compound & symmetry & method & ΔHf [eV atom⁻¹] \\
\hline
MnHfO3 & Ibca & r2SCAN+U & -3.10 \\